First-principles data

rhombohedral B5P2As2Sb (space group R3m); DFT-LDA; unit cell volume (hexagonal axes) 398.4 Å³; number of formula units Z 3
tetragonal Pd2AgGa2 (space group P4/mbm); r2SCAN meta-GGA; unit-cell volume 153.9 Å³; number of atoms in the cell 10
rhombohedral Cs4KH5 (space group R-3m); DFT (PBEsol); conventional cell volume (hexagonal axes) 864.0 Å³; number of formula units Z 3
tetragonal Fe12SiB5 (space group I422); r2SCAN meta-GGA; cell volume (36 atoms) 343.4 Å³
tetragonal Ba3Y2O6 (space group I4/mmm); r2SCAN meta-GGA; unit-cell volume 411.0 Å³; number of formula units Z 2
orthorhombic CuTiSn2S5 (space group Cmc21); r²SCAN+rVV10; unit cell volume 727.6 Å³; number of formula units Z 4
monoclinic In6Al2N5As3 (space group Cm); HSE06 hybrid DFT; cell volume 572.0 Å³; number of atoms in the cell 32; volume per atom 17.87 Å³
rhombohedral Ga4AlBN6 (space group R3); r²SCAN+D4; volume of the unit cell (hexagonal axes) 362.7 Å³; number of formula units Z 3
tetragonal MgCd3Te4 (space group P-4m2); r²SCAN+rVV10; unit cell volume 274.3 Å³; number of formula units Z 1
monoclinic Y2Sc2GeBiTe2 (space group P2/m); HSE06 hybrid DFT; unit cell volume 216.3 Å³; number of formula units Z 1; volume per atom 27.04 Å³
tetragonal SrAgTeBr (space group P4/nmm); HSE06 hybrid DFT; unit cell volume (8 atoms) 230.4 Å³; volume per atom 28.80 Å³
rhombohedral AgNbN2 (space group R-3m); TM; cell volume (hexagonal axes, Z = 3) 159.9 Å³
orthorhombic RbKAu2Te2 (space group Pmma); r²SCAN+rVV10; cell volume 409.9 Å³; number of atoms in the cell 12; volume per atom 34.16 Å³
Zr2Ru3In (space group P4/mmm); r2SCAN meta-GGA; volume of the unit cell 102.1 Å³; number of atoms in the cell 6
tetragonal PbAg2S2 (space group I41/amd); HSE06 hybrid DFT; cell volume V (Z = 4) 477.3 Å³
orthorhombic Sr2OsN3 (space group Immm); rev-vdW-DF2; conventional cell volume (12 atoms) 192.2 Å³
rhombohedral Na2Li2Ta3NbO12 (space group R3); MACE-MPA-0 (machine-learned potential); volume of the conventional unit cell (hexagonal axes) 706.3 Å³; number of atoms in the cell 60
trigonal Ag2TeCl6 (space group P-31m); r²SCAN+rVV10; volume of the conventional unit cell 222.0 Å³; number of atoms in the cell 9; volume per atom 24.67 Å³
tetragonal SnGe2Si5 (space group P-42m); r2SCAN meta-GGA; volume of the unit cell 178.9 Å³; number of formula units Z 1
monoclinic Ge3F8 (space group P21/c); r²SCAN+rVV10; volume of the unit cell 286.4 Å³; number of formula units Z 2
berlinite (AlPO4) (space group P3121); DFT (PBE); volume of the conventional unit cell 247.3 Å³; number of atoms in the cell 18
monoclinic C13H10N4O5 (space group C2); HSE06+D3; unit cell volume (Z = 2) 629.1 Å³; volume per atom 9.830 Å³
trigonal Hg2Zn4SeTe5 (space group P3m1); HSE06 hybrid DFT; conventional cell volume 359.9 Å³; number of formula units Z 1
tetragonal Cs2K4SbP (space group P4/mmm); r²SCAN+rVV10; volume of the unit cell (8 atoms) 286.3 Å³
beta1-Ni3Si; DFT (PBE); volume of the conventional unit cell 43.07 Å³; number of formula units Z 1
Ge3Si (space group C2/m); GFN1-xTB (tight binding); cell volume 379.0 Å³; number of formula units Z 4
cubic CoAl (space group P213); r2SCAN meta-GGA; unit-cell volume 93.85 Å³; number of formula units Z 4; volume per atom 11.73 Å³
tetragonal ordered Hf0.5Zr0.5N (space group P4/mmm); MACE-MPA-0 (machine-learned potential); cell volume V 47.76 Å³; number of atoms in the cell 4
ZnBeTe2 (space group Pmn21); r²SCAN+rVV10; unit cell volume (Z = 2) 201.4 Å³; volume per atom 25.17 Å³
V2O5 (space group C2/m); r²SCAN+U; cell volume V 178.9 Å³; number of atoms in the cell 14; volume per atom 12.78 Å³
tetragonal BaMg2As2 (space group I4/mmm); DFT (PBEsol); conventional cell volume 251.2 Å³; number of atoms in the cell 10
tetragonal Cs2PbClBr5 (space group I4mm); DFT-LDA; volume of the unit cell 580.1 Å³; number of formula units Z 2